Computed values

- hafnium zirconate (HfZrO4) in Cmmm, orthorhombic: HSE06 calculated bandgap 5.37 eV
- YCr0.75P0.25O4 in I4122, tetragonal, random alloy: r2SCAN+U ΔH_f -2.94 eV/atom
- C15H12N6O3Zn in P-1, triclinic: r2SCAN+rVV10 average QTAIM atomic volume of Zn 8.8 Å^3, average QTAIM atomic volume of C 9.9 Å^3, average QTAIM atomic volume of O 14.7 Å^3, average QTAIM atomic volume of N 20.2 Å^3, average QTAIM atomic volume of H 5.8 Å^3
- YScSi2O7 in C2, monoclinic: r2SCAN elastic constant C11 321 GPa, elastic constant C12 96.5 GPa, elastic constant C13 118 GPa, elastic constant C22 209 GPa, elastic constant C23 123 GPa, elastic constant C33 229 GPa
- LaZnGa in P63/mmc, hexagonal: r2SCAN Drude plasma energy ħΩ_p 2.81 eV, √⟨v_F²⟩ 4.50 ×10⁵ m/s, ρλ 31.1 ×10⁻¹⁶ Ω m², ħω_p,min 2.08 eV, ω_p,max 3.12 eV, best-axis ρλ 28.3 ×10⁻¹⁶ Ω m²
- In(SeO3)(OH) in P-1, triclinic: r2SCAN shifted to the HSE06 gap real part of the refractive index at 589 nm with the electric field 35° off the b axis 1.81, index of refraction at 589 nm for light polarized 37° from the c-axis 1.82, refractive index along a* (λ = 589 nm) 1.90
- ScNi2Si2 in I4/mmm: r2SCAN Sc 3d contribution to N(E_F) in states per eV per Sc atom 0.87, Ni 3d contribution to N(E_F) in states per eV per Ni atom 0.78, Si 3p contribution to N(E_F) in states per eV per Si atom 0.34
- CuFeBi in P4/nmm, tetragonal: HSE06 magnetic moment 0.92 μB per atom